Calculated properties

r2SCAN gives Sr2Pd3AlSi4 in P-4m2 a spectral width of the indefinite-permittivity range of 0.00 eV and a mean imaginary part of the interband dielectric function from 800 to 2500 nm of 34.
r2SCAN gives SrNi2RuGa4 in R-3m a spectral width of the indefinite-permittivity range of 0.00 eV and a mean imaginary part of the interband dielectric function from 800 to 2500 nm of 23.
r²SCAN+rVV10 predicts that SrCaPdZn in R3m has a spectral width of the indefinite-permittivity range of 0.00 eV and a mean imaginary part of the interband dielectric function from 800 to 2500 nm of 26.
r2SCAN gives Ca5InSn4 in P4/mmm a spectral width of the indefinite-permittivity range of 0.00 eV and a mean imaginary part of the interband dielectric function from 800 to 2500 nm of 27.
r2SCAN gives Al5Si in Cm a spectral width of the indefinite-permittivity range of 0.00 eV and a mean imaginary part of the interband dielectric function from 800 to 2500 nm of 116.
r2SCAN predicts that NiRh4Zn5 in P4/mmm has a spectral width of the indefinite-permittivity range of 0.00 eV and a mean imaginary part of the interband dielectric function from 800 to 2500 nm of 23.
r2SCAN gives Sc8P3OS4 in R-3m a spectral width of the indefinite-permittivity range of 0.00 eV and a mean imaginary part of the interband dielectric function from 800 to 2500 nm of 10.
r2SCAN gives Y6SbP2Se3 in C2/m a spectral width of the indefinite-permittivity range of 0.00 eV and a mean imaginary part of the interband dielectric function from 800 to 2500 nm of 15.
r²SCAN+rVV10 gives NiPdTe4 in P2/m a spectral width of the indefinite-permittivity range of 0.00 eV and a mean imaginary part of the interband dielectric function from 800 to 2500 nm of 51.
r2SCAN gives La2Ir3PtGe4 in P-4m2 a spectral width of the indefinite-permittivity range of 0.00 eV and a mean imaginary part of the interband dielectric function from 800 to 2500 nm of 37.
r²SCAN+U predicts that AgMn2Cl6 in P-31m has a spectral width of the indefinite-permittivity range of 0.00 eV and a mean imaginary part of the interband dielectric function from 800 to 2500 nm of 3.5.
r2SCAN gives LaAu in Cmcm a spectral width of the indefinite-permittivity range of 0.00 eV and a mean imaginary part of the interband dielectric function from 800 to 2500 nm of 36.
r2SCAN predicts that Nb12In3Si in Pmmm has a spectral width of the indefinite-permittivity range of 0.00 eV and a mean imaginary part of the interband dielectric function from 800 to 2500 nm of 47.
r²SCAN+rVV10 gives TiSe2 in R-3m a spectral width of the indefinite-permittivity range of 0.06 eV and a mean imaginary part of the interband dielectric function from 800 to 2500 nm of 14.
r2SCAN gives Ba2Mg5Zn12 in R-3m a spectral width of the indefinite-permittivity range of 0.00 eV and a mean imaginary part of the interband dielectric function from 800 to 2500 nm of 71.
r2SCAN gives ScNi4Ga2 in Fmmm a spectral width of the indefinite-permittivity range of 0.00 eV and a mean imaginary part of the interband dielectric function from 800 to 2500 nm of 45.